Within DFT-r2SCAN, ordered Hf0.25Ti0.75O2 [P-1] (T/K = 600) is found to have a median free path (heat carriers) of 4.8 nm, a median speed (heat carriers) of 3.3 km/s and a median lifetime (heat carriers) of 1.4 ps.
Within DFT-r2SCAN, strontium zincate [Pnma] (T/K = 300) is found to have a median free path (heat carriers) of 25 nm, a median speed (heat carriers) of 2.8 km/s and a median lifetime (heat carriers) of 7.3 ps.
GaRhO3 [R-3] (T/K = 600) was studied in DFT-r2SCAN, where its median free path (heat carriers) equals 35 nm, its median speed (heat carriers) equals 3.9 km/s and its median lifetime (heat carriers) equals 7.9 ps.
cupric phosphate [P-1] (T/K = 300) was studied in DFT-r2SCAN, where its median free path (heat carriers) equals 17 nm, its median speed (heat carriers) equals 2.9 km/s and its median lifetime (heat carriers) equals 6.2 ps.
SrTaO2N [Cc] (at 300 K) was studied in DFT-r2SCAN, where its median free path (heat carriers) equals 5.8 nm, its median speed (heat carriers) equals 2.8 km/s and its median lifetime (heat carriers) equals 3.1 ps.
CoMnSeO6 [C2/c] (T/K = 600) was studied in r²SCAN+U, where its median free path (heat carriers) equals 19 nm, its median speed (heat carriers) equals 4.1 km/s and its median lifetime (heat carriers) equals 4.1 ps.
Within DFT-r2SCAN, Ti2Ru3Sb2 [R3m] (at 300 K) is found to have a median free path (heat carriers) of 48 nm, a median speed (heat carriers) of 2.9 km/s and a median lifetime (heat carriers) of 16 ps.
Within r²SCAN+rVV10, BaSrZnS3 [Pnma] (T/K = 300) is found to have a median free path (heat carriers) of 28 nm, a median speed (heat carriers) of 2.4 km/s and a median lifetime (heat carriers) of 12 ps.
Within DFT-r2SCAN, Cu6TaNbSe8 [F-43m] (T/K = 600) is found to have a median free path (heat carriers) of 69 nm, a median speed (heat carriers) of 1.9 km/s and a median lifetime (heat carriers) of 34 ps.
Within r²SCAN+U, BaCaFe4O8 [P-31m] (T/K = 300) is found to have a median free path (heat carriers) of 12 nm, a median speed (heat carriers) of 2.6 km/s and a median lifetime (heat carriers) of 4.8 ps.
Ca2CdAs2 [Cmc21] (at 600 K) was studied in r²SCAN+rVV10, where its median free path (heat carriers) equals 17 nm, its median speed (heat carriers) equals 2.3 km/s and its median lifetime (heat carriers) equals 5.4 ps.
Within DFT-r2SCAN, Co7NiSi16 [Fm-3m] (at 600 K) is found to have a median free path (heat carriers) of 16 nm, a median speed (heat carriers) of 4.1 km/s and a median lifetime (heat carriers) of 3.5 ps.
shirokshinite (KNaMg2Si4O10F2) (T/K = 600) was studied in DFT-r2SCAN, where its median free path (heat carriers) equals 3.7 nm, its median speed (heat carriers) equals 3.9 km/s and its median lifetime (heat carriers) equals 0.86 ps.
Within DFT-r2SCAN, BiB2O4F [P32] (T/K = 600) is found to have a median free path (heat carriers) of 10 nm, a median speed (heat carriers) of 2.5 km/s and a median lifetime (heat carriers) of 4.0 ps.
Within DFT-r2SCAN, V3AsTe3 [P63/m] (T/K = 300) is found to have a median free path (heat carriers) of 62 nm, a median speed (heat carriers) of 2.2 km/s and a median lifetime (heat carriers) of 26 ps.
Within r²SCAN+rVV10, potassium trithioantimonate(III) [P213] (T/K = 300) is found to have a median free path (heat carriers) of 15 nm, a median speed (heat carriers) of 1.8 km/s and a median lifetime (heat carriers) of 5.7 ps.